First-principles data

Formula & Symmetry & Theory & Result \\
\hline
HgZnSeTe & P3m1 & SevenNet-0 (machine-learned potential) & conventional cell volume (8 atoms) 240.5 Å³ \\
PdPtAuH & I4mm & r2SCAN+rVV10 & unit-cell volume (8 atoms) 99.84 Å³ \\
InGaAl2N4 (indium gallium aluminum nitride) & Pmm2 & r2SCAN meta-GGA & unit cell volume 94.39 Å³; number of atoms in the cell 8 \\
RuIr & P4/mmm & SevenNet-l3i5 (machine-learned potential) & cell volume 28.59 Å³; number of atoms in the cell 2 \\
dilithium peroxide & P4$_{2}$/mnm & r2SCAN meta-GGA & volume of the unit cell 76.88 Å³; number of atoms in the cell 8; volume per atom 9.610 Å³ \\
beta-cobalt monoaluminide & - & DFT (PBEsol) & unit cell volume (Z = 1) 22.48 Å³; volume per atom 11.24 Å³ \\
Tl$_{8}$Co$_{3}$Cl$_{14}$ & C2/m & r2SCAN+U+rVV10 & conventional cell volume (Z = 2) 1337 Å³ \\
Cr$_{2}$Ru & Fd$\bar{3}$m & r2SCAN meta-GGA & conventional cell volume 289.9 Å³; number of formula units Z 8 \\